Simulation summary

## Cs2CdS2 (Ibam)
PBEsol results
computed band gap: 2.33 eV

## tetragonal NbNi<sub>8</sub>RhAl<sub>2</sub> (P4/mmm, tetragonal)
r2SCAN results
first-neighbor distance r(Ni–Al): 2.48 angstrom
smallest nickel–nickel separation d<sub>min</sub>: 2.48 angstrom
first-neighbor distance r(Nb–Rh): 2.56 angstrom

## rock-salt CaO (Fm-3m)
r2SCAN results
temperature coefficient of the conduction band edge at 300 K (fixed lattice): -0.05 meV/K
zero-point renormalization of the conduction band minimum at fixed lattice parameters: -144 meV
electron–phonon renormalisation of the conduction band minimum at 300 K with fixed lattice parameters: -144 meV

## AlGaN<sub>2</sub> (100) [wurtzite (11-20)]/hexagonal CuAlO<sub>2</sub> (11-20)
r2SCAN+rVV10 with HSE06 band edges results
valence band offset ΔE<sub>v</sub> (positive if lower in CuAlO<sub>2</sub>): -0.531 eV
conduction band offset ΔE<sub>c</sub> (positive if lower in CuAlO<sub>2</sub>): 0.354 eV